DFT results

fluorite-type CoSi2 (space group Fm-3m, no. 225), (111) facet, slab: large by DFT (r2SCAN) → adsorption energy of H2O by r2SCAN -0.30 eV